r2SCAN shifted to the HSE06 gap gives monoclinic Na2CrVSe4 (P2/m) a computed blueshift of the absorption onset from the bandgap of 0.01 eV, an optical absorption edge at 10 μm⁻¹ (direct transitions only) of 1.15 eV, an absorption coefficient at 589 nm from direct transitions of 7.5 per μm and a limiting efficiency of a 0.5-micrometre-thick solar cell based on the direct absorption spectrum of 31.7 %.